Within DFT (r2SCAN), trigonal CdNpO₆Sc (P3̄1c) is found to have a r²SCAN energy gap without spin-orbit interaction of 1.23 eV.
Within DFT (r2SCAN), perovskite-type NbO₃Rb (Amm2) is found to have a r²SCAN energy gap without spin-orbit interaction of 2.81 eV.
Within DFT (r2SCAN), trigonal Cd₂Cs₃F₉Sn (P3̄m1) is found to have a r²SCAN energy gap without spin-orbit interaction of 2.86 eV.
tetragonal CsH₄I₂N (I4₁/amd) was studied in DFT (r2SCAN), where its r²SCAN energy gap without spin-orbit interaction equals 4.27 eV.
Sr2TeS (R-3m) was studied in DFT (r2SCAN), where its r²SCAN energy gap without spin-orbit interaction equals 2.03 eV.
Within DFT (r2SCAN), triclinic C₁₅H₁₈N₄ (P1̄) is found to have a r²SCAN energy gap without spin-orbit interaction of 1.77 eV.
AgCs₂I₆Sb double perovskite was studied in DFT (r2SCAN), where its r²SCAN energy gap without spin-orbit interaction equals 0.53 eV.
Within DFT (r2SCAN), Zn3PBr2F (Pm) is found to have a r²SCAN energy gap without spin-orbit interaction of 2.22 eV.
Within DFT (r2SCAN), trigonal AsF₆KPb (P3) is found to have a r²SCAN energy gap without spin-orbit interaction of 5.04 eV.
C13H14N2O2 (P-1) was studied in DFT (r2SCAN), where its r²SCAN energy gap without spin-orbit interaction equals 1.83 eV.
Within DFT (r2SCAN), monoclinic AgCl₆Cs₂Rb₃ (C2/m) is found to have a r²SCAN energy gap without spin-orbit interaction of 3.76 eV.
Within DFT (r2SCAN), monoclinic Cl₄MgNaRb (P2₁/m) is found to have a r²SCAN energy gap without spin-orbit interaction of 5.66 eV.
trigonal Al₂K₂O₇Sb₂ (P3̄m1) was studied in DFT (r2SCAN), where its r²SCAN energy gap without spin-orbit interaction equals 3.85 eV.
In experiments on Sb2Se3 (orthorhombic, Pnma), the band gap is 1.2 eV (0 K, approximate). monoclinic Sb₂Se₃ (P2₁/m) was studied in DFT (r2SCAN), where its r²SCAN energy gap without spin-orbit interaction equals 0.33 eV.
Cs2TlF5 (C2/m) was studied in DFT (r2SCAN), where its r²SCAN energy gap without spin-orbit interaction equals 3.85 eV.
tetragonal AgF₃Zn (P4/mbm) was studied in DFT (r2SCAN), where its r²SCAN energy gap without spin-orbit interaction equals 1.84 eV.